Calculated properties

compound  space group  theory  result  measured
barium magnesium tin sulfide (BaMgSnS4)  Ama2  hybrid DFT (HSE06)  calculated least direct gap 3.68 eV  -
intermetallic Rb2In3  I4/mmm  hybrid DFT (HSE06)  calculated least direct gap 0.49 eV  -
As1 Na1 S1 Se1  Cc  hybrid DFT (HSE06)  calculated least direct gap 1.69 eV  -
I1 O7 Sb5  P-62c  hybrid DFT (HSE06)  calculated least direct gap 3.56 eV; calculated band gap with spin-orbit coupling 3.30 eV  I1 O7 Sb5 (2MC, P21/c): optical gap = 3.3 eV (single crystal, 298 K, optical absorption edge)
ordered CoI0.75Br2.25  P1  hybrid DFT (HSE06)  calculated least direct gap 2.66 eV; calculated band gap with spin-orbit coupling 2.30 eV  -
barium titanium tin oxide (Ba2TiSnO6)  R-3m  hybrid DFT (HSE06)  calculated least direct gap 3.99 eV  -
radium barium hafnium oxide (RaBaHf2O6)  Fm-3m  hybrid DFT (HSE06)  calculated least direct gap 5.19 eV  -
Bi1 O4 P1  P2_1/m  hybrid DFT (HSE06)  calculated least direct gap 5.58 eV  -
potassium magnesium fluoride (K3Mg2F7)  I4/mmm  PBE0  calculated least direct gap 9.84 eV; density 2.93 g/cm³  -
B1 SrS  -  hybrid DFT (HSE06)  calculated least direct gap 3.99 eV  smallest direct gap = 4.83 eV (NaCl structure, 2 K, at X)
LiSbO2  C2/c  hybrid DFT (HSE06)  calculated least direct gap 2.36 eV  -
radium barium silicide (RaBaSi)  Pnma  hybrid DFT (HSE06)  calculated least direct gap 0.42 eV; density 5.33 g/cm³; energy above competing phases 47 meV/atom  -
strontium mercury fluoride (SrHg2F6)  P-6  hybrid DFT (HSE06)  calculated least direct gap 4.06 eV  -
thallium copper tantalum sulfide (Tl3Cu3Ta2S8)  C2  hybrid DFT (HSE06)  calculated least direct gap 3.03 eV  -
zirconium tin oxide (ZrSnO4)  Cmmm  DFT (r2SCAN)  calculated least direct gap 2.84 eV  -
aragonite (CaCO3)  -  DFT (PBE)  calculated least direct gap 4.24 eV  -
Hg4 S6 Si1  Cc  hybrid DFT (HSE06)  calculated least direct gap 1.28 eV  -
lithium thorium iron hydride (LiThFeH5)  Imm2  hybrid DFT (HSE06)  calculated least direct gap 1.23 eV  -
cobalt manganese fluoride (CoMn2F6)  P2_1/c  r²SCAN+U  calculated least direct gap 3.60 eV  -
Li2ScAlO4  P2/m  DFT (r2SCAN)  calculated least direct gap 4.92 eV  -
Na4 P2 S6  C2/m  hybrid DFT (HSE06)  calculated least direct gap 4.20 eV  -
ordered Rb0.5K0.5IO3  R3  hybrid DFT (HSE06)  calculated least direct gap 5.73 eV  -
rubidium manganese bromide (RbMnBr3)  P6_3/mmc  r²SCAN+U  calculated least direct gap 4.07 eV  -
lithium zinc fluoride (Li2ZnF4)  Imma  DFT (r2SCAN)  calculated least direct gap 5.77 eV  -
TlCu(CN)2  P4/mmm  DFT (r2SCAN)  calculated least direct gap 2.09 eV  -
thorium tantalum nitride (ThTaN3)  Pm-3m  hybrid DFT (HSE06)  calculated least direct gap 0.90 eV  -
PbCd2I3Cl3  R3  hybrid DFT (HSE06)  calculated least direct gap 2.42 eV  -
sodium vanadium nitride (NaVN2)  R-3m  hybrid DFT (HSE06)  calculated least direct gap 0.27 eV  -
potassium yttrium indium oxide (K2YInO4)  P2/m  hybrid DFT (HSE06)  calculated least direct gap 4.29 eV  -
lithium barium cadmium phosphide (Li3BaCd2P3)  P6_3/mmc  hybrid DFT (HSE06)  calculated least direct gap 1.37 eV  -
LaSI  R-3m  hybrid DFT (HSE06)  calculated least direct gap 3.95 eV  -
francium thallium scandium chloride (Fr2TlScCl6)  P2_1  HSEsol  calculated least direct gap 5.13 eV; calculated band gap with spin-orbit coupling 4.94 eV; density 4.35 g/cm³; energy above competing phases 32 meV/atom  -